First-principles data

compound  space group  method  result
Nb₃W₃Mo₃MnFe₂  #44  GGA-PBEsol  cell volume (Z = 2) 352.7 Å³
LiCuH₂  #123  GGA-PBE  cell volume 29.19 Å³; number of formula units Z 1
SbSO  #139  DFT-LDA  cell volume 203.9 Å³; number of formula units Z 4; volume per atom 16.99 Å³
SrCu₃Zr₄O₁₂  #204  r2SCAN+U  cell volume 475.6 Å³; number of formula units Z 2
In2Al2As3P  Pmm2  r²SCAN  cell volume 198.6 Å³; number of atoms in the cell 8
ScGaAl₂P₄  #123  SevenNet-0 (machine-learned potential)  cell volume 137.4 Å³; number of atoms in the cell 8
SmRh3Si2  P6/mmm  r²SCAN  cell volume 96.60 Å³; number of formula units Z 1
boron arsenide (BAs)  #166  r2SCAN+rVV10  cell volume (hexagonal axes) 165.2 Å³; number of formula units Z 6
V₄W  #87  WC  cell volume 136.2 Å³; number of formula units Z 2
Ti5Nb4Ga  P4/mmm  GGA-PBE  cell volume (Z = 1) 171.9 Å³
TaPbSe2  P-6m2  SevenNet-0 (machine-learned potential)  cell volume 99.78 Å³; number of formula units Z 1; volume per atom 24.94 Å³
Mn₃CuZn₄  #65  GGA-PBEsol  cell volume 202.4 Å³; number of formula units Z 2